DFT results

Formula, Space group, Theory, Remark, Result
cubic Mn3Si, "Pm-3n, #223", WC, other calculations of this phase find no net moment, total spin moment 1.41 μB per formula unit
CaCu5-type Ni5La, -, r2SCAN0, -, total spin moment 0.20 μB per formula unit
cubic Ru3Ag, "Pm-3m, #221", DFT (PBEsol), another spin order may be lower, net magnetic moment 1.56 μB per formula unit
tetragonal MnNa3NH2, "P4/nmm, #129", r2SCAN+rVV10, -, net magnetic moment 0.00 μB per formula unit
MgCd2SeS2, Cc, r2SCAN+rVV10, -, magnetic moment per formula unit 0.00 μB
tetragonal Al2NiCo5, "I4/mmm, #139", DFT (r2SCAN), another spin order may be lower, net magnetic moment 7.49 μB/formula unit
rhombohedral VMnCo4S8, "R3m, #160", DFT (r2SCAN), another spin order may be lower, magnetic moment per formula unit 5.82 μB
hexagonal PdNiSi, "P-62m, #189", DFT (r2SCAN), -, total spin moment 0.00 μB/formula unit